First-principles data

trigonal intermetallic Y3MgIn2 in P-3m1 by r²SCAN -> total magnetic moment 0.00 μB/formula unit
rhombohedral CdMnO2 (cadmium manganese oxide) in R-3m by revPBE (remark: not the ground state) -> total magnetic moment 4.97 μB/formula unit
orthorhombic CdLi2GeS4 in Pmn2_1 by r²SCAN -> total magnetic moment 0.00 μB/formula unit
orthorhombic intermetallic Ba2Sn in Pnma by r2SCAN+rVV10 -> total magnetic moment 0.00 μB/formula unit
RuRh2Co2 in I4/mmm by GGA-PBEsol (remark: another spin order may be lower) -> total magnetic moment 3.78 μB/formula unit
hexagonal NbFeGe (niobium iron germanide) in P-62m by r²SCAN -> total magnetic moment 0.00 μB/formula unit
orthorhombic Sr4MnO5 (strontium manganese oxide) in Pmmm by GGA-PBE -> total magnetic moment 0.00 μB/formula unit
monoclinic La18Mn8AuSb36 (lanthanum manganese gold antimonide) in C2 by r²SCAN (remark: the magnetic order is undecided) -> total magnetic moment 35.62 μB/formula unit
triclinic CuZr2O5 (copper zirconium oxide) in P-1 by r2SCAN+U+rVV10 -> total magnetic moment 0.00 μB/formula unit
orthorhombic intermetallic MnFeSn in Pnma by r²SCAN -> total magnetic moment 6.36 μB/formula unit
TiFeIrSi in F-43m by r²SCAN -> total magnetic moment 0.00 μB/formula unit
orthorhombic V3SiN in Cmcm by GGA-PBEsol -> total magnetic moment 0.00 μB/formula unit
hexagonal GdGaSb2 (gadolinium gallium antimonide) in P6/mmm by PBE+U -> total magnetic moment 0.00 μB/formula unit
monoclinic intermetallic Fe3Al8 in C2/c by r2SCAN+rVV10 -> total magnetic moment 0.00 μB/formula unit
rhombohedral intermetallic Ca2Al3 in R-3m by r²SCAN -> total magnetic moment 0.00 μB/formula unit
orthorhombic intermetallic WMo2Cr3 in Cmmm by r²SCAN -> total magnetic moment 0.51 μB/formula unit
rhombohedral La2SiCl2 in R-3m by r2SCAN+D4 -> total magnetic moment 0.00 μB/formula unit
orthorhombic VNi2Si3 (vanadium nickel silicide) in Fmmm by GGA-PBEsol (remark: another spin order may be lower) -> total magnetic moment 0.71 μB/formula unit
CsSrAsSe4 in Pnma by r2SCAN+rVV10 -> total magnetic moment 0.00 μB/formula unit
PbZrO3 in Ima2 by GGA-PBEsol -> total magnetic moment 0.00 μB/formula unit
Sr2ZnUO6 in P21/c by GGA-PBEsol -> total magnetic moment 0.00 μB/formula unit
orthorhombic intermetallic YMg7 in Cmcm by GGA-PBE -> total magnetic moment 0.00 μB/formula unit
monoclinic Ag2Se (silver selenide) in C2/c by r²SCAN -> total magnetic moment 0.00 μB/formula unit
VAg3 in Pm-3m by MS1 (remark: another spin order may be lower) -> total magnetic moment 3.30 μB/formula unit
rhombohedral Ba3BiAu3F3 (barium bismuth gold fluoride) in R-3m by optB86b-vdW -> total magnetic moment 0.00 μB/formula unit
tetragonal Ag2MnPbSe4 (silver manganese lead selenide) in I-42m by r²SCAN (remark: another spin order may be lower) -> total magnetic moment 4.02 μB/formula unit
orthorhombic BaAgScTe3 (barium silver scandium telluride) in Cmcm by HSEsol -> total magnetic moment 0.00 μB/formula unit
orthorhombic TaMnSi (tantalum manganese silicide) in Ima2 by GGA-PBE -> total magnetic moment 0.01 μB/formula unit
BeGa5SiBAs8 in P-42m by r²SCAN -> total magnetic moment 0.00 μB/formula unit
triclinic SrMo2O5 (strontium molybdenum oxide) in P-1 by r²SCAN -> total magnetic moment 0.00 μB/formula unit
orthorhombic intermetallic Au4Cd3Zn in Cmmm by r²SCAN -> total magnetic moment 0.00 μB/formula unit
tetragonal RuCs2ClBr5 in I4mm by vdW-DF2 (remark: other calculations of this phase find no net moment) -> total magnetic moment 2.00 μB/formula unit